Calculated properties

| crystal | space group | functional | result |
|---|---|---|---|
| zinc-blende mercury telluride | - | revPBE+D3(BJ) | unit-cell volume 278.5 Å³; number of atoms in the cell 8 |
| LaSH | P6<sub>3</sub>/mmc | PET-OMat-S (machine-learned potential) | cell volume V 108.2 Å³; number of atoms in the cell 6; volume per atom 18.03 Å³ |
| KAg<sub>11</sub>V<sub>4</sub>O<sub>16</sub> | Pbca | PBEsol | cell volume (Z = 4) 1783 Å³ |
| ZrIrP | F-43m | PBEsol | cell volume V (Z = 4) 213.7 Å³ |